At the DFT (r2SCAN) level, Al2BiS4 (P4/nnc) shows a root-mean-square displacement of Bi along one axis at 298 K of 0.110 Å, a root-mean-square displacement of Al along one axis at 298 K of 0.106 Å and a root-mean-square displacement of S along one axis at 298 K of 0.109 Å.

According to r²SCAN+U, FeMgO6Sn2 (P1) has a root-mean-square displacement of Mg along one axis at 298 K of 0.076 Å, a root-mean-square displacement of Fe along one axis at 298 K of 0.074 Å, a root-mean-square displacement of Sn along one axis at 298 K of 0.060 Å and a root-mean-square displacement of O along one axis at 298 K of 0.074 Å.

According to r²SCAN+rVV10, AlCu2InTe4 (I-4) has a root-mean-square displacement of Cu along one axis at 298 K of 0.131 Å, a root-mean-square displacement of In along one axis at 298 K of 0.116 Å, a root-mean-square displacement of Al along one axis at 298 K of 0.110 Å and a root-mean-square displacement of Te along one axis at 298 K of 0.106 Å.

According to DFT (r2SCAN), AlCuSe4Si (I-4) has a root-mean-square displacement of Cu along one axis at 298 K of 0.128 Å, a root-mean-square displacement of Al along one axis at 298 K of 0.099 Å, a root-mean-square displacement of Si along one axis at 298 K of 0.094 Å and a root-mean-square displacement of Se along one axis at 298 K of 0.100 Å.

At the r²SCAN+rVV10 level, NaPrTe2 (Fd-3m) shows a root-mean-square displacement of Na along one axis at 298 K of 0.158 Å, a root-mean-square displacement of Pr along one axis at 298 K of 0.109 Å and a root-mean-square displacement of Te along one axis at 298 K of 0.109 Å.

According to r²SCAN+rVV10, yellow thallium iodide has a root-mean-square displacement of Tl along one axis at 298 K of 0.185 Å and a root-mean-square displacement of I along one axis at 298 K of 0.156 Å.

At the r²SCAN+rVV10 level, BiSbTe (Pnma) shows a root-mean-square displacement of Bi along one axis at 298 K of 0.127 Å, a root-mean-square displacement of Sb along one axis at 298 K of 0.124 Å and a root-mean-square displacement of Te along one axis at 298 K of 0.119 Å.

At the DFT (r2SCAN) level, calcium orthotellurate (R-3) shows a root-mean-square displacement of Ca along one axis at 298 K of 0.075 Å, a root-mean-square displacement of Te along one axis at 298 K of 0.058 Å and a root-mean-square displacement of O along one axis at 298 K of 0.082 Å.